At the PBEsol level, V₂GaB in P6₃/mmc shows a unit cell volume (8 atoms) of 97.20 Å³.